{"compound": "monoclinic FeSbSe", "space_group": "P2₁/c", "system": "O-on-Se substitution (O_{Se})", "method": "r2SCAN with HSE06 band edges", "trap level Et − Ev (+/2+) [eV]": 0.65, "trap depth Ec − Et (+/2+) [eV]": 0.52}
{"compound": "hexagonal TmPt₂Sn", "space_group": "P6₃/mmc", "method": "r²SCAN", "remark": "metallic, and in good metals electrons carry most of the heat", "electronic contribution to the thermal conductivity at 300 K (Wiedemann–Franz law) [W/(m·K)]": 44, "K/G": 2.67, "longitudinal acoustic velocity [km s⁻¹]": 3.94, "vt [km s⁻¹]": 1.97, "vm [km s⁻¹]": 2.21, "θ_Debye [K]": 244, "κph,min [W/(m·K)]": 0.60}